With r2SCAN+D3(BJ), we obtain for Y2O2BrI (P4mm) a unit cell volume of 131.7 Å³ and a number of atoms in the cell of 6.